{"compound": "tetragonal CaMnSn", "space_group": "P4/nmm, #129", "method": "PBEsol", "net moment [μB per formula unit]": 0.00}
{"compound": "Li4NiSb2O8", "space_group": "P21/c", "method": "r2SCAN+U", "remark": "the magnetic order is undecided", "magnetic moment per formula unit [μB]": 2.00}
{"compound": "monoclinic K3Sr16Sm5As2S22", "space_group": "Cm, #8", "method": "r2SCAN+rVV10", "remark": "4f moments left out", "magnetic moment [μB/formula unit]": 0.00}
{"compound": "rhombohedral Ba2GeO3", "space_group": "R-3m, #166", "method": "r2SCAN", "total spin moment per formula unit [μB]": 0.00}
{"compound": "tetragonal NpS2", "space_group": "P4/nmm, #129", "method": "LDA", "remark": "another spin order may be lower", "net moment [μB/formula unit]": 3.48}
{"compound": "tetragonal KDySe4", "space_group": "P4/nbm, #125", "method": "r2SCAN+rVV10", "remark": "4f moments left out", "magnetic moment [μB per formula unit]": 0.00}
{"compound": "trigonal LaCrTeO6", "space_group": "P-31m, #162", "method": "SCAN", "remark": "another spin order may be lower", "magnetic moment per formula unit [μB]": 2.30}
{"compound": "NbCoGa2", "space_group": "P4/mmm", "method": "r2SCAN+rVV10", "remark": "other calculations of this phase find no net moment", "total spin moment per formula unit [μB]": 0.61}
{"compound": "TaNb6Al", "space_group": "I4/mmm", "method": "r2SCAN", "total magnetic moment [μB per formula unit]": 0.00}
{"compound": "AgMoPO4F2", "space_group": "P-1", "method": "r2SCAN+rVV10", "net moment [μB per formula unit]": 0.00}
{"compound": "tetragonal K3TlNbO3F3", "space_group": "P4mm, #99", "method": "r2SCAN+rVV10", "magnetic moment per formula unit [μB]": 0.00}
{"compound": "tetragonal MnFe8Co3Pd4", "space_group": "P4mm, #99", "method": "PBEsol+SOC", "remark": "another spin order may be lower", "magnetic moment [μB per formula unit]": 27.71}
{"compound": "GaCr4Te8", "space_group": "F-43m", "method": "r2SCAN", "total spin moment per formula unit [μB]": 11.19}
{"compound": "TiWCo3Pt3", "space_group": "P-4m2", "method": "PBEsol", "remark": "another spin order may be lower", "total spin moment [μB per formula unit]": 2.82}
{"compound": "tetragonal CoNi2Ga", "space_group": "P4/mmm, #123", "method": "r2SCAN", "net moment per formula unit [μB]": 2.18}
{"compound": "rhombohedral BaV(BO3)2", "space_group": "R-3, #148", "method": "r2SCAN", "remark": "the magnetic order is undecided", "net magnetic moment [μB/formula unit]": 1.0}
{"compound": "rhombohedral K2Ta4O11", "space_group": "R-3c, #167", "method": "r2SCAN", "magnetic moment [μB per formula unit]": 0.00}
{"compound": "cubic SmZrPt6", "space_group": "Fm-3m, #225", "method": "r2SCAN", "remark": "4f moments left out", "total magnetic moment [μB per formula unit]": 0.00}
{"compound": "rhombohedral VTe2", "space_group": "R3m, #160", "method": "r2SCAN+D3(BJ)-ATM", "remark": "other calculations of this phase find no net moment", "net magnetic moment per formula unit [μB]": 1.00}
{"compound": "rhombohedral Ba2AgO2Cl", "space_group": "R-3m, #166", "method": "r2SCAN+rVV10", "net magnetic moment per formula unit [μB]": 0.00}
{"compound": "zincblende CaTe", "method": "r2SCAN+rVV10", "total magnetic moment [μB/formula unit]": 0.00}
{"compound": "monoclinic RbFeSe2", "space_group": "C2/c, #15", "method": "r2SCAN+rVV10", "total magnetic moment [μB per formula unit]": 0.00}
{"compound": "cubic Ta3CrC4", "space_group": "Pm-3m, #221", "method": "PBEsol", "magnetic moment [μB/formula unit]": 2.05}
{"compound": "Mg3B2N4", "space_group": "I213", "method": "r2SCAN", "net moment per formula unit [μB]": 0.00}
{"compound": "monoclinic Sr2FeNbO6", "space_group": "C2/m, #12", "method": "HSE06", "remark": "not the ground state", "total magnetic moment [μB per formula unit]": 5.0}
{"compound": "monoclinic CrMnSe4", "space_group": "P2/m, #10", "method": "HISS", "net magnetic moment [μB/formula unit]": 5.16}
{"compound": "ZnBe4Te5", "space_group": "R3m", "method": "r2SCAN", "net moment per formula unit [μB]": 0.00}
{"compound": "Sr2Ca3Zn2", "space_group": "C2/m", "method": "r2SCAN", "net magnetic moment [μB/formula unit]": 0.51}
{"compound": "trigonal Ni4B2S6O25", "space_group": "P-3, #147", "method": "r2SCAN+U", "magnetic moment [μB per formula unit]": 8.00}
{"compound": "rhombohedral Na4Sc3CrTe8", "space_group": "R-3m, #166", "method": "r2SCAN+rVV10", "net moment [μB per formula unit]": 0.00}
{"compound": "Sr2MnO3", "space_group": "Immm", "method": "r2SCAN", "remark": "the magnetic order is undecided", "magnetic moment per formula unit [μB]": 3.5}
{"compound": "Na2(N3)Cl", "space_group": "C2/m", "method": "r2SCAN", "magnetic moment per formula unit [μB]": 0.00}